{"formula": "monoclinic Ag₄F₂O", "sg": "C2/m", "xc": "DFT-r2SCAN", "convex hull distance ΔE_hull [meV atom⁻¹]": 52, "E_coh per atom [eV/atom]": 2.99, "density of states at the Fermi energy [per eV per atom]": 0.05, "bare electronic specific heat coefficient γ [mJ/(mol K²)]": 0.84, "mass per unit volume [g/cm³]": 8.06}
{"formula": "hexagonal Au₅Sc", "sg": "P6̄2m", "xc": "DFT-r2SCAN", "convex hull distance ΔE_hull [meV atom⁻¹]": 71, "E_coh per atom [eV/atom]": 3.94, "density of states at the Fermi energy [per eV per atom]": 0.54, "bare electronic specific heat coefficient γ [mJ/(mol K²)]": 7.62, "mass per unit volume [g/cm³]": 15.94, "formation energy with SOC [eV/atom]": -0.425}
{"formula": "Ni2O(PO4)", "sg": "I41/amd", "xc": "DFT-r2SCAN", "convex hull distance ΔE_hull [meV atom⁻¹]": 0.0, "E_coh per atom [eV/atom]": 5.07, "density of states at the Fermi energy [per eV per atom]": 0.09, "bare electronic specific heat coefficient γ [mJ/(mol K²)]": 1.68, "mass per unit volume [g/cm³]": 4.61}
{"formula": "orthorhombic BiCa₂NbO₆", "sg": "Cmc2₁", "xc": "DFT-r2SCAN", "CV,m at 50 K [J/(mol K)]": 42, "CV,m at 100 K [J/(mol K)]": 98, "CV,m at 200 K [J/(mol K)]": 168, "CV,m at 298 K [J/(mol K)]": 200, "CV,m at 600 K [J/(mol K)]": 234, "CV,m at 1000 K [J/(mol K)]": 243}
{"formula": "melt-quenched amorphous Fe₈₉Ta₁₁", "xc": "DFT-r2SCAN", "remark": "a learned potential made the glass; some cells are partly ordered", "S_vib at T = 300 K [k_B per atom]": 3.66, "zero point energy EZP [meV atom⁻¹]": 35.7}
{"formula": "trigonal S₃Se₅Ti₃V", "sg": "P3m1", "case": "+3% [11̄00] uniaxial strain", "xc": "PBEsol+DMFT", "Sommerfeld coefficient [mJ/(mol K²)]": 17.50}
{"formula": "monoclinic PtS₄Se₂Ta₂", "sg": "C2/m", "xc": "r²SCAN+rVV10", "convex hull distance ΔE_hull [meV atom⁻¹]": 36, "E_coh per atom [eV/atom]": 5.42, "density of states at the Fermi energy [per eV per atom]": 0.12, "bare electronic specific heat coefficient γ [mJ/(mol K²)]": 2.52, "mass per unit volume [g/cm³]": 7.64, "formation energy with SOC [eV/atom]": -0.908}
{"formula": "tetragonal Si₄W₃", "sg": "I4/mmm", "xc": "r²SCAN, harmonic, at constant volume", "harmonic heat capacity CV at 298 K (r2SCAN) [J/(mol K)]": 150.5}
{"formula": "trigonal S₂SeSr₃", "sg": "P3̄m1", "xc": "r²SCAN+rVV10", "phonon entropy Sph(50 K) [J/(mol K)]": 21.6, "phonon entropy Sph(100 K) [J/(mol K)]": 74.4, "phonon entropy Sph(200 K) [J/(mol K)]": 158.4, "phonon entropy Sph(298 K) [J/(mol K)]": 214.2, "phonon entropy Sph(600 K) [J/(mol K)]": 316.2, "phonon entropy Sph(1000 K) [J/(mol K)]": 391.8}
{"formula": "hexagonal Al₃NiTi₂", "sg": "P6₃/mmc", "xc": "PBEsol+DMFT", "Sommerfeld coefficient [mJ/(mol K²)]": 23.856}
{"formula": "orthorhombic Au₁₃Cu₃", "sg": "Amm2", "xc": "DFT-r2SCAN", "convex hull distance ΔE_hull [meV atom⁻¹]": 19, "E_coh per atom [eV/atom]": 3.52, "density of states at the Fermi energy [per eV per atom]": 0.27, "bare electronic specific heat coefficient γ [mJ/(mol K²)]": 10.2, "mass per unit volume [g/cm³]": 17.28, "formation energy with SOC [eV/atom]": -0.012}
{"formula": "Mg2SSe", "sg": "R-3m", "xc": "DFT-r2SCAN", "S at 298.15 K [J/(mol K)]": 114.36}
{"formula": "monoclinic AsNiSb", "sg": "P2₁/c", "xc": "PET-OMAD-S (machine-learned potential)", "lowest ω_opt(Γ) (< 0 if imaginary) [1/cm]": 62.62, "orientation-averaged linear thermal expansion coefficient αL(300 K) [ppm/K]": 10.83, "average Grüneisen parameter at 300 K": 1.617, "Cp at 300 K [J/(mol K)]": 71.49, "S at 298.15 K [J/(mol K)]": 98.64}
{"formula": "cubic CuF₃ (copper(III) fluoride)", "sg": "Im3̄", "xc": "DFT-r2SCAN", "phonon entropy Sph(50 K) [J/(mol K)]": 4.0, "phonon entropy Sph(100 K) [J/(mol K)]": 19.6, "phonon entropy Sph(200 K) [J/(mol K)]": 55.2, "phonon entropy Sph(298 K) [J/(mol K)]": 85.2, "phonon entropy Sph(600 K) [J/(mol K)]": 147.2, "phonon entropy Sph(1000 K) [J/(mol K)]": 196.8}
{"formula": "triclinic Mo₁₀PbRe₂S₁₀Se₆Th", "sg": "P1̄", "case": "element: Th", "xc": "r²SCAN, harmonic, at constant volume", "harmonic heat capacity CV at 298 K (r2SCAN) [J/(mol K)]": 669}
{"formula": "TiNb2Cu", "sg": "P4mm", "xc": "PBEsol+DMFT", "Sommerfeld coefficient [mJ/(mol K²)]": 10.124}
{"formula": "hexagonal Hf₆PSi₂", "sg": "P6̄2m", "xc": "DFT-r2SCAN", "convex hull distance ΔE_hull [meV atom⁻¹]": 40, "E_coh per atom [eV/atom]": 6.51, "density of states at the Fermi energy [per eV per atom]": 0.22, "bare electronic specific heat coefficient γ [mJ/(mol K²)]": 4.59, "mass per unit volume [g/cm³]": 11.59, "formation energy with SOC [eV/atom]": -0.854}
{"formula": "CaLaY2As4", "sg": "P2/m", "xc": "r²SCAN+rVV10", "convex hull distance ΔE_hull [meV atom⁻¹]": 72, "E_coh per atom [eV/atom]": 5.05, "density of states at the Fermi energy [per eV per atom]": 0.47, "bare electronic specific heat coefficient γ [mJ/(mol K²)]": 8.88, "mass per unit volume [g/cm³]": 5.19}
{"formula": "amorphous In66Sn23Al11 oxide", "xc": "r²SCAN+rVV10", "remark": "a learned potential made the glass", "S_vib at T = 300 K [k_B per atom]": 2.49, "zero point energy EZP [meV atom⁻¹]": 65.6}
{"formula": "hexagonal AlHfPt", "sg": "P6̄2c", "xc": "DFT-r2SCAN", "convex hull distance ΔE_hull [meV atom⁻¹]": 0.0, "E_coh per atom [eV/atom]": 6.33, "density of states at the Fermi energy [per eV per atom]": 0.56, "bare electronic specific heat coefficient γ [mJ/(mol K²)]": 3.96, "mass per unit volume [g/cm³]": 12.77, "formation energy with SOC [eV/atom]": -1.126}
{"formula": "Ni2PtS6", "sg": "C2/m", "xc": "r²SCAN+rVV10", "CV,m at 50 K [J/(mol K)]": 27.9, "CV,m at 100 K [J/(mol K)]": 86.4, "CV,m at 200 K [J/(mol K)]": 166.5, "CV,m at 298 K [J/(mol K)]": 194.4, "CV,m at 600 K [J/(mol K)]": 216.9, "CV,m at 1000 K [J/(mol K)]": 221.4}
{"formula": "hexagonal CoB (cobalt monoboride)", "sg": "P6₃/mmc", "xc": "DFT-PBEsol", "lowest ω_opt(Γ) (< 0 if imaginary) [1/cm]": 280.5, "orientation-averaged linear thermal expansion coefficient αL(300 K) [ppm/K]": 6.516, "average Grüneisen parameter at 300 K": 1.579, "Cp at 300 K [J/(mol K)]": 36.24, "S at 298.15 K [J/(mol K)]": 30.10, "experimental value": "CoB (B27, Pnma): heat capacity = 34.6 J/(mol K) (298 K), standard entropy = 30.5 J/(mol K) (298 K)"}
{"formula": "cubic CoSe₂ (cobalt diselenide)", "sg": "Fd3̄m", "case": "(0 0 1) facet, 4.8 Å thick", "xc": "PBEsol+DMFT", "Sommerfeld coefficient [mJ/(mol K²)]": 4.767}
{"formula": "rhombohedral GeSb₃", "sg": "R3̄m", "xc": "r²SCAN+rVV10", "convex hull distance ΔE_hull [meV atom⁻¹]": 106, "E_coh per atom [eV/atom]": 3.01, "density of states at the Fermi energy [per eV per atom]": 0.35, "bare electronic specific heat coefficient γ [mJ/(mol K²)]": 3.28, "mass per unit volume [g/cm³]": 6.41, "formation energy with SOC [eV/atom]": 0.107}